Computed values

gamma-As₂Rh₂Sr, (1 0 3) facet by r2SCAN => work function 3.90 eV
ordered Mg₀.₈Zn₀.₂ (space group I4/m) by r2SCAN => unscreened plasma energy of free electrons 7.88 eV, least unscreened plasma energy over polarisations 7.39 eV, lowest plasmon 11.21 eV, plasmonic quality −ε1/ε2 at 633 nm 3.3, sunlight absorbed by an opaque piece 10 %, daylight through a 10 nm film 21 %
Br₈PuSn₂Tl (space group P1̄) by r²SCAN+U => electrons per atom (filled shells, Tl 6s) 2.0, band centre from the valence band top (filled shells, Tl 6s) -3.69 eV, electrons per atom (filled shells, Tl 6p) 0.8, electrons per atom (filled shells, Pu 6d) 1.8, electrons per atom (filled shells, Pu 5f) 5.2, band centre from the valence band top (filled shells, Pu 5f) -0.83 eV
Ta5B6 on GaN(10-10) by r²SCAN with HSE06 band edges (remark: this method failed its lab check) => electron barrier 1.05 eV, hole barrier 2.10 eV
ordered Mg₀.₅Zn₀.₅O (space group I4₁/amd) by r2SCAN => volume 9.5 Å³/atom
rocksalt SeY (space group Fm3̄m) by isotropic Eliashberg theory in r²SCAN => superconducting temperature by isotropic Eliashberg theory in r2SCAN 6.2 K; vs measured: superconducting temperature 2.5 K (NaCl type)
Br₆CaKU (space group P3̄1c) by r²SCAN+U => nearest neighbours (Ca–Br) 2.90 Å, nearest neighbours (U–Br) 2.93 Å, nearest neighbours (K–Br) 3.32 Å
Ti2CO (space group I41/amd) by PBEsol => volume 9.7 Å³/atom